DFT results

Ti<sub>2</sub>N<sub>2</sub>O (Cmc2<sub>1</sub>); PBE; unit cell volume (20 atoms): 334.6 Å³
AlGa<sub>3</sub>P<sub>2</sub>As<sub>2</sub> (Pm); PET-OMAD-S (machine-learned potential); cell volume: 171.4 Å³; number of formula units Z: 1